First-principles data

crystal & symmetry & system & functional & formation energy before relaxation [eV] & change in total magnetization [Bohr magnetons] \\
\hline
LaY7O12 & C2/c & neutral Y vacancy, site 4e at 0 0.22 0.25, Y-rich & r2SCAN meta-GGA & 15.69 & 1 \\